At the r²SCAN level, rhodium sulphate in R3̄, No. 148 shows a first-order pressure coefficient of the electronic gap of 32.8 meV/GPa, a calculated band-gap deformation potential dE_g/d ln V of -2.44 eV, a calculated change in the smallest direct energy gap per unit volumetric strain of -2.50 eV and a K of 74.3 GPa.
At the GGA-PBEsol level, Mn₂FeIn in F4̄3m, No. 216 (keeping the Mn₂FeAl lattice) (remark: doubtful) shows a net magnetic moment μ of 0.3 μB/atom.
According to r²SCAN, Y₂Mg in Cmcm, No. 63 has a V/N of 29 Å3/atom.
At the r²SCAN level, Ca4AsNSe in I4mm shows an occupation n_4p per Se atom of 5.4 and a barycentre of the filled part of the Se 4p band referenced to the valence band edge Ev of -3.11 eV.
At the r²SCAN+rVV10 with HSE06 band edges level, a Ba₂BiSbO₆ (101̄1)/MgB₇ (001) junction shows a barrier height for holes going from Ba₂BiSbO₆ to MgB₇ of -1.12 eV.
According to MACE-MPA-0 (machine-learned potential), HfTa₂VC₃ in R3m, No. 160 (-2% (0001) biaxial strain) has a strain energy of 16.86 meV atom⁻¹ and an average in-plane normal stress (+ tensile, − compressive) of -11.50 GPa.
According to r²SCAN+U, MnIn(BO3)2 in P-1 has a conduction-band effective mass at 8° from the c axis of 3.7 m_0 and an effective electron mass at 32° to the a direction of 14 m_0.
At the r²SCAN level, SrCaCu(PO₄)₂ in P1̄, No. 2 shows an energy above hull (E_hull) of 23 meV atom⁻¹, an energy of cohesion of 5.52 eV per atom and a D_calc of 3.90 g/cc.
At the r²SCAN level, V₂Co₃Pt₃ in Pmmm, No. 47 shows a fractional change in magnetic moment per fractional change in volume of 1.86 and a K of 205 GPa.
At the GGA-PBEsol level, Ti6ZnSn in Pm-3 (on the lattice of Ti6ZnGa) shows a total EPC strength λ of 0.544 and an average distance an electron travels between collisions at 300 K of 2.340 nm.
According to r²SCAN+rVV10 with HSE06 band edges, Fm-3m Pt(111) on F-43m CdTe(111)B, fit 3 (remark: this method failed a lab check: a barrier's change between two metals on one substrate) has a ΦBn of 0.289 eV and a ΦBp of 1.00 eV. Experiment gives Pt on CdTe a Schottky barrier for electrons of 0.76 eV (300 K) and a Schottky barrier for holes of 0.75 eV (p-type).
At the AFQMC on cohesion (with the RPA's size correction) level, BaAuO₂ in C2/m, No. 12 shows an auxiliary-field QMC cohesive energy E_coh of 4.326 eV per atom and a fraction of the cohesive energy due to electron correlation of 53 %.